First-principles data

With DFT (r2SCAN), we obtain for Ti11Pt4Zn9 (No. 65) an energy above hull (E_hull) of 59 meV per atom, a crystal binding energy relative to isolated atoms of 4.13 eV/atom, a total DOS at the Fermi energy of 0.45 per eV per atom, a bare linear specific-heat coefficient γb of 25.4 mJ/(mol K²), a density of 8.34 g/cc and a formation energy E_f calculated with spin–orbit coupling (SOC) of -0.488 eV/atom.

With DFT (r2SCAN), we obtain for V7C3 (No. 62) an energy above hull (E_hull) of 79 meV per atom, a crystal binding energy relative to isolated atoms of 5.99 eV/atom, a total DOS at the Fermi energy of 0.60 per eV per atom, a bare linear specific-heat coefficient γb of 14.1 mJ/(mol K²) and a density of 6.34 g/cc.